When In₄P₃Sb (space group R3m, rhombohedral) is calculated with DFT (LDA), the lowest optical phonon frequency at Γ (imaginary shown as negative) is 31.90 1/cm.